Simulation summary

tetragonal SrTiO$_3$; PBEsol; unit cell volume: 235.1 Å³; number of atoms in the cell: 20; volume per atom: 11.76 Å³
MgCr2O4 (Cmcm); r2SCAN+U; unit-cell volume: 262.4 Å³; number of formula units Z: 4; volume per atom: 9.370 Å³
La1 Zr1 (Pm$\bar{3}$m); HSEsol; conventional cell volume (Z = 1): 55.38 Å³; volume per atom: 27.69 Å³
B2 Ni1 Rh5 Sc2 (P4/mbm); r²SCAN; conventional cell volume (Z = 2): 258.2 Å³; volume per atom: 12.91 Å³
Hf1 Mo1 Pt1 Ti1 (I4/mmm); mBEEF; volume of the conventional unit cell: 262.6 Å³; number of formula units Z: 4; volume per atom: 16.41 Å³
D022 VPt$_3$; PBEsol; conventional cell volume: 115.2 Å³; number of atoms in the cell: 8
cubic LaGaO$_3$; MACE-MPA-0 (machine-learned potential); volume of the conventional unit cell (5 atoms): 59.86 Å³
Mg1 Pt2 Sc1 (Fm$\bar{3}$m); r²SCAN; cell volume (Z = 4): 266.4 Å³; volume per atom: 16.65 Å³
Cr1 Ge1 Ir1 Ru1 (F$\bar{4}$3m); PBE; unit cell volume (Z = 4): 222.6 Å³
Zr2HgAl (P4/mmm); PBEsol; unit-cell volume (4 atoms): 78.31 Å³; volume per atom: 19.58 Å³
Ir3Te8 (R-3); optB88-vdW; unit cell volume (hexagonal axes): 863.6 Å³; number of formula units Z: 3
B1 Cu1 O2 (I$\bar{4}$2d); MS0; cell volume (Z = 4): 128.3 Å³
ordered Zr$_{0.5}$Ti$_{0.5}$I$_2$ (Pmn2$_1$); r2SCAN+rVV10; volume of the unit cell: 378.1 Å³; number of atoms in the cell: 12; volume per atom: 31.51 Å³
Hf2 In1 Nb1 (Cmmm); r²SCAN; conventional cell volume (8 atoms): 167.1 Å³; volume per atom: 20.89 Å³
Cu1 In1 Pd2 (P4/mmm); MS1; unit cell volume: 60.09 Å³; number of atoms in the cell: 4; volume per atom: 15.02 Å³
BaCaF2Cl2 (R3m); SevenNet-l3i5 (machine-learned potential); cell volume V (hexagonal axes): 451.3 Å³; number of atoms in the cell: 18
alpha-PbO2-type GeO2 (Pbcn); MACE-MPA-0 (machine-learned potential); volume of the unit cell (12 atoms): 114.7 Å³
Br1 Rb1 (P6$_3$/mmc); PBEsol; cell volume: 159.8 Å³; number of atoms in the cell: 4
Ca2TeSe (P4/mmm); LAK; cell volume: 120.7 Å³; number of formula units Z: 1
Ti2Sb (P63/mmc); HSE03; unit cell volume: 107.4 Å³; number of formula units Z: 2
Cu1 Ni1 Pd6 Zn4 (I4/mmm); HSE06 (remark: doubtful: a missing or small moment may come from starting with too little spin, or none); unit cell volume: 330.7 Å³; number of atoms in the cell: 24
Cd2 Ir3 Sr6 Zn1 (Cm); PBEsol; unit-cell volume: 802.0 Å³; number of atoms in the cell: 24
ZrGa2 (Cmmm); r²SCAN; volume of the unit cell (12 atoms): 212.4 Å³; volume per atom: 17.70 Å³
Ti5Sb3 (P63/mcm); r²SCAN; volume of the conventional unit cell: 303.8 Å³; number of formula units Z: 2; volume per atom: 18.99 Å³
C4 Mo3 Nb1 (Fmm2); PBEsol; unit cell volume: 334.0 Å³; number of formula units Z: 4
Mg2CdZnO4 (R-3m); r²SCAN; volume of the unit cell (hexagonal axes): 248.2 Å³; number of formula units Z: 3; volume per atom: 10.34 Å³
Cs1 I6 In1 Sr1 (P312); rSCAN; cell volume (Z = 1): 483.6 Å³; volume per atom: 53.74 Å³
Al2 As1 Ga1 P2 (I$\bar{4}$m2); PBEsol+D3(BJ); cell volume: 249.9 Å³; number of atoms in the cell: 12
La2 Mg1 (Cmcm); r²SCAN; cell volume V: 406.8 Å³; number of formula units Z: 4
Ag2 Te3 (Immm); r2SCAN+rVV10; volume of the conventional unit cell: 282.2 Å³; number of formula units Z: 2; volume per atom: 28.22 Å³
L10 PtCd; r²SCAN; unit cell volume (Z = 1): 34.02 Å³; volume per atom: 17.01 Å³
Ag1 In1 S1 Se1 (I2$_1$2$_1$2$_1$); MACE-MPA-0 (machine-learned potential); unit cell volume: 434.6 Å³; number of formula units Z: 4